{"compound": "monoclinic VWGe4", "space_group": "C2/m", "method": "HSE06", "electronic DOS in a window of about ±0.4 eV centered on the Fermi energy [states/eV per atom]": 0.286}
{"compound": "monoclinic Mg2Ta2VO8", "space_group": "C2/c", "method": "r²SCAN+U", "shortest Ta–O bond length [Å]": 1.83, "shortest Mg–O bond length [Å]": 1.98, "shortest V–O bond length [Å]": 2.12}
{"compound": "Fe2Rh5Ir2", "space_group": "P-1", "method": "r²SCAN", "max. atomic-sphere spin moment ms [μ_B]": 3.21}
{"compound": "tetragonal Rb2HgSiSe4", "space_group": "I-42m", "method": "HSE06", "minimum optical phonon frequency ω_min at the Γ point (imaginary modes negative) [cm⁻¹]": 37.63}
{"compound": "MnNi4Ge", "system": "(100) slab, thickness: approx. 11 Å, indexing: ordered cell", "method": "PBEsol", "electronic DOS in a window of about ±0.2 eV centered on the Fermi energy [states/eV per atom]": 0.894, "spin polarisation in the vicinity of the Fermi level [%]": 1.33, "maximum site-projected spin moment [μ_B]": 2.983}
{"compound": "monoclinic ScAs3O9", "space_group": "Cc", "system": "conduction electrons", "method": "r²SCAN with spin–orbit coupling", "thermopower at 600 K for a doping level of 1e+18 cm⁻³ [μV K⁻¹]": -526, "thermopower at 600 K for a doping level of 1e+19 cm⁻³ [μV K⁻¹]": -330, "thermopower at 600 K for a doping level of 1e+20 cm⁻³ [μV K⁻¹]": -149, "thermopower at 600 K for a doping level of 1e+21 cm⁻³ [μV K⁻¹]": -27}
{"compound": "corundum (alumina)", "system": "F-La pair (F_O–La_Al)", "method": "HSE06", "remark": "the host may rearrange around F_O–La_Al(+3)", "complex binding energy for F_O^+ + La_Al^2+ ⇌ (F_O-La_Al)^3+ (> 0 is attractive) [eV]": -0.18}
{"compound": "tetragonal UAsS", "space_group": "P4/nmm", "method": "r²SCAN", "plasma energy [eV]": 4.12, "√⟨v_F²⟩ [×10⁵ m/s]": 5.00, "interconnect figure of merit ρλ [×10⁻¹⁶ Ω m²]": 25.7, "lowest free-carrier plasma energy [eV]": 0.76, "ωp,max [eV]": 5.02, "resistivity scaling figure of merit ρλ for the best axis [×10⁻¹⁶ Ω m²]": 17.8}
{"compound": "hexagonal Ca2Mo3O8", "space_group": "P63mc", "method": "HSE06", "maximum magnitude of the atomic-sphere moment μ(Mo) [μ_B]": 1.09, "maximum magnitude of the atomic-sphere moment μ(O) [μ_B]": 0.13}
{"compound": "RhIn in contact with AlGaN2(000-1)", "method": "r²SCAN", "areal energy density of the interface [J/m²]": 2.43}
{"compound": "ThNCl", "space_group": "P4/nmm", "system": "electrons", "method": "HSE06 with spin–orbit coupling", "peak relaxation-time-normalized power factor at 300 K [×10¹⁰ W/(m K² s)]": 3.3, "peak relaxation-time-normalized power factor at 600 K [×10¹⁰ W/(m K² s)]": 9.2, "peak relaxation-time-normalized power factor at 900 K [×10¹⁰ W/(m K² s)]": 16}
{"compound": "C18H18N2O", "space_group": "P-1", "method": "r²SCAN+rVV10", "mean atoms-in-molecules (AIM) basin volume for C [Å^3]": 10.2, "mean atoms-in-molecules (AIM) basin volume for H [Å^3]": 6.7, "mean atoms-in-molecules (AIM) basin volume for O [Å^3]": 13.5, "mean atoms-in-molecules (AIM) basin volume for N [Å^3]": 12.8}